Formula & Space group & System & Method & Remark & Result \\
\hline
Mn$_2$FeGe$_3$(110) & Cmmm & terminated by half a layer of MnGe, with Ge beneath & DFT (r2SCAN) & - & outer atoms move out from slab middle (Mn) 0.10 Å; outer atoms move out from slab middle (Ge) -0.01 Å \\
rock salt DyP(110) & - & DyP-terminated, with DyP beneath & DFT (r2SCAN) & - & surface energy 1.6 J/m² \\
Ni$_3$Rh$_3$Al$_2$ & Pmmm & - & hybrid DFT (HSE06) & - & net moment 0.4 μB per atom \\
Y$_3$Al$_5$O$_{12}$ & Ia$\bar{3}$d & O-vacancy-assisted migration of O-site S, garnet, neutral & DFT (r2SCAN) & At the highest saddle the closed shell isn't the lowest electronic state & migration barrier (along [1 -1 -1]) 3.53 eV; top of the highest hop in which the guest moves 2.97 eV; upper bound on the migration barrier (in all three dimensions) 3.65 eV \\